1. InAlN (In fraction 0.3125)/InAlN (In fraction 0.125) heterojunction on a (10−10) GaN substrate: HSE06 with spin–orbit coupling electron barrier from the first layer into the second 0.699 eV, computed first layer's gap 3.02 eV, computed second layer's gap 4.14 eV
2. Rh7Nb in #225: linear response in r2SCAN electron-phonon coupling λ 0.38